Calculated properties

Within r2SCAN+rVV10, AgNb2Se4 (P3m1) is found to have a N(E$_F$) of 0.50 per eV per atom. Within r²SCAN, V$_5$S$_4$ (I4/m) is found to have a N(E$_F$) of 0.29 per eV per atom. ZnSi$_2$P$_3$ (Imm2) was studied in r²SCAN, where its N(E$_F$) equals 0.17 per eV per atom. Sr2CaAg3Sn4 (P-4m2) was studied in r²SCAN, where its N(E$_F$) equals 0.49 per eV per atom. Y$_4$InSnN (Cmcm) was studied in r²SCAN, where its N(E$_F$) equals 0.10 per eV per atom. CaPd$_2$Au$_3$ (P6/mmm) was studied in r²SCAN, where its N(E$_F$) equals 0.26 per eV per atom. SrIn$_2$Ge (P2$_1$/m) was studied in r²SCAN, where its N(E$_F$) equals 0.27 per eV per atom. Within r²SCAN, ScMgNiIr (F$\bar{4}$3m) is found to have a N(E$_F$) of 0.30 per eV per atom. Within r²SCAN, NbMoPd$_4$ (Pmmm) is found to have a N(E$_F$) of 0.63 per eV per atom. KRhP (P4/nmm) was studied in r2SCAN+rVV10, where its N(E$_F$) equals 0.52 per eV per atom. Within r²SCAN, PdGeBi (C2/m) is found to have a N(E$_F$) of 0.34 per eV per atom. Within r²SCAN, Y3Rh2 (I4/mcm) is found to have a N(E$_F$) of 0.58 per eV per atom.